{"formula": "cubic Be4SeO7", "sg": "F-43m", "xc": "DFT-r2SCAN", "density [g cm⁻³]": 3.73, "energy relative to competing phases [meV/atom]": 105, "cohesive energy [eV atom⁻¹]": 5.23}
{"formula": "monoclinic PdTiO2", "sg": "Pm", "xc": "r2SCAN+U+rVV10", "density [g cm⁻³]": 6.46, "energy relative to competing phases [meV/atom]": 125, "DOS at the Fermi level [per eV per atom]": 0.35}
{"formula": "Ta3Ru4", "sg": "P-1", "case": "no spin", "xc": "DFT-r2SCAN", "density [g cm⁻³]": 14.54, "cohesive energy [eV atom⁻¹]": 7.41, "DOS at the Fermi level [per eV per atom]": 0.472}
{"formula": "amorphous Si90Ge10 oxide", "xc": "r2SCAN+rVV10", "remark": "a learned potential made the glass", "density [g cm⁻³]": 2.357, "Young's modulus [GPa]": 67.3, "⟨CN_cation⟩": 4.00, "mean bond length [Å]": 1.634, "energy of formation ΔE_f [eV atom⁻¹]": -2.84}
{"formula": "monoclinic VCr2CoAs3", "sg": "C2/m", "xc": "r2SCAN+rVV10", "density [g cm⁻³]": 6.87, "cohesive energy [eV atom⁻¹]": 4.14, "DOS at the Fermi level [per eV per atom]": 0.399}
{"formula": "Bi2Sn3Te6", "sg": "R-3m", "xc": "DFT-r2SCAN", "density [g cm⁻³]": 6.79, "energy relative to competing phases [meV/atom]": 0, "cohesive energy [eV atom⁻¹]": 2.80}
{"formula": "a-(Al2O3)0.869(HfO2)0.131", "xc": "r2SCAN+rVV10", "remark": "a learned potential made the glass", "density [g cm⁻³]": 3.782, "Young's modulus [GPa]": 158.242, "⟨CN_cation⟩": 4.689, "mean bond length [Å]": 1.839, "energy of formation ΔE_f [eV atom⁻¹]": -3.251}
{"formula": "hexagonal Hf2ZnN", "sg": "P63/mmc", "xc": "DFT-r2SCAN", "density [g cm⁻³]": 11.69, "energy relative to competing phases [meV/atom]": 93, "DOS at the Fermi level [per eV per atom]": 0.37}
{"formula": "tetragonal V2SiSb3", "sg": "P-4m2", "xc": "DFT-r2SCAN", "density [g cm⁻³]": 7.407, "average nearest-neighbour interatomic distance [Å]": 2.744, "a [Å]": 3.771, "c [Å]": 7.807, "mean distance d_avg of the 9 nearest atoms from the V site [Å]": 2.795}
{"formula": "rhombohedral YBi3Ge3Se9S3", "sg": "R3c", "xc": "DFT-r2SCAN", "density [g cm⁻³]": 5.97, "energy relative to competing phases [meV/atom]": 63, "cohesive energy [eV atom⁻¹]": 3.44}
{"formula": "InGa7Sn2", "sg": "Cmmm", "xc": "DFT-r2SCAN", "remark": "elastically unstable", "density [g cm⁻³]": 6.21}
{"formula": "tetragonal Cu4Au4Te", "sg": "P4/nmm", "xc": "DFT-r2SCAN", "density [g cm⁻³]": 13.42, "energy relative to competing phases [meV/atom]": 64, "cohesive energy [eV atom⁻¹]": 3.51, "DOS at the Fermi level [per eV per atom]": 0.30}
{"formula": "tetragonal NdMn2Ge2", "sg": "I4/mmm", "xc": "DFT-r2SCAN", "density [g cm⁻³]": 6.98, "energy relative to competing phases [meV/atom]": -121, "DOS at the Fermi level [per eV per atom]": 0.45}
{"formula": "orthorhombic Ni4Sn3Sb", "sg": "Pmm2", "xc": "r2SCAN+rVV10", "density [g cm⁻³]": 8.81, "energy relative to competing phases [meV/atom]": 0, "cohesive energy [eV atom⁻¹]": 4.37, "DOS at the Fermi level [per eV per atom]": 0.45}
{"formula": "amorphous Ge86Ti14 oxide", "xc": "r2SCAN+rVV10", "remark": "a learned potential made the glass", "density [g cm⁻³]": 3.563, "Young's modulus [GPa]": 44.812, "⟨CN_cation⟩": 4.115, "mean bond length [Å]": 1.764, "energy of formation ΔE_f [eV atom⁻¹]": -1.922}
{"formula": "monoclinic La2Ir2Si", "sg": "C2/c", "xc": "DFT (LDA)", "density [g cm⁻³]": 11.14, "energy relative to competing phases [meV/atom]": 23, "DOS at the Fermi level [per eV per atom]": 0.70}